First-principles data

Task: estimate the DFT-r2SCAN result for RaYF5 [C2/c].
Answer: conduction-band effective mass 0.57 m₀

Task: estimate the DFT-r2SCAN result for InMg [Cm, no. 8].
Answer: average Mg Bader charge 1.36 e and average In Bader charge -1.36 e

Q: What does r2SCAN+rVV10 give for Tl2HfBr5Cl [I4mm]?
A: The electron effective mass for density of states calculations is 1.7 m₀, the effective DOS Nc (T = 300 K) is 5.7e+19 per cm³, the energy distance from the lowest conduction band to the next is 0.04 eV, the valence-band hole effective mass is 1.2 m₀, the hole DOS effective mass is 4.0 m₀ and the hole effective density of states (Nv) at room temperature is 2e+20 per cm³.

Task: estimate the RPA@r2SCAN result for rock-salt MgSe.
Answer: E − EWZ -3.57 meV/atom

Q: What does DFT-r2SCAN give for AgLiCs2F6 [P-3m1, no. 164]?
A: The average atomic basin volume of cesium from Bader analysis is 34.4 Å³, the average atomic basin volume of lithium from Bader analysis is 2.9 Å³, the average atomic basin volume of silver from Bader analysis is 12.4 Å³ and the average atomic basin volume of fluorine from Bader analysis is 15.7 Å³.

Q: What does DFT-PBEsol give for CuBS2 [P2_1, no. 4] (+1.5% uniaxial deformation along [001], cell otherwise fixed)?
A: The orientationally averaged effective hole mass (harmonic average) is 1.363 m₀, the E_strained − E_unstrained is 1.778 meV/atom and the uniaxial normal stress (compression negative) is 2.602 GPa.

Q: What does DFT-PBEsol give for ReW3O12 [Im-3m]?
A: The Hill shear modulus is 131.4 GPa, the Young's modulus (Voigt–Reuss–Hill average) is 335.7 GPa, the elastic stiffness coefficient c11 is 656.2 GPa, the elastic stiffness coefficient c12 is 47.93 GPa, the elastic stiffness coefficient c44 is 68.98 GPa and the Poisson's ratio νH in the Hill approximation is 0.277.

Task: estimate the r2SCAN+U+rVV10 result for FeTlI3 [Pnma, no. 62].
Answer: C11 29.5 GPa, C12 18.3 GPa, C13 18.4 GPa, C22 42.7 GPa, C23 15.5 GPa and C33 39.0 GPa